DFT results

DFT (r2SCAN) predicts that monoclinic Ba2TaN3 (space group C2/c, No. 15) (absolute temperature 600 K) has a κ_lat (a axis) of 1.4 W/(m·K), a κL along b of 0.96 W/(m·K) and a κL along c of 1.0 W/(m·K).

DFT (r2SCAN) gives monoclinic Ti4W2Si3C3 (space group C2/c, No. 15) a mean Bader charge on titanium atoms of 1.52 e, a mean Bader charge on tungsten atoms of 0.91 e, a mean Bader charge on silicon atoms of -0.82 e and a mean Bader charge on carbon atoms of -1.82 e.

DFT (r2SCAN) predicts that hexagonal Sc3Ru3AlGe2 (space group P-62m, No. 189) has an imaginary part of the interband dielectric function at 3 eV of 23 and an imaginary part of the interband dielectric function at 5 eV of 7.7.

DFT (r2SCAN) gives monoclinic strontium magnesium pyrophosphate (SrMgP2O7) (space group C2, No. 5) (remark: doubtful) a hole effective mass mh* harmonically averaged over directions of 3.356 m_0.